First-principles data

Task: estimate the r²SCAN+rVV10 shifted to the HSE06 gap result for C8H7O9Tb [P-1] (remark: 4f levels left out).
Answer: onset of direct absorption at 1 per μm 6.31 eV, calculated onset above band gap 0.18 eV, onset of direct absorption at 10 per μm 6.86 eV, direct absorption at 589 nm 0.00 per μm and efficiency of an ideal solar cell 0.5 μm thick by direct absorption 0.0 %

Task: estimate the r²SCAN shifted to the HSE06 gap result for Ti3HfBa4O12 [I4mm, No. 107].
Answer: onset of direct absorption at 1 per μm 3.92 eV, calculated onset above band gap 0.33 eV, onset of direct absorption at 10 per μm 4.34 eV, direct absorption at 589 nm 0.00 per μm and efficiency of an ideal solar cell 0.5 μm thick by direct absorption 0.1 %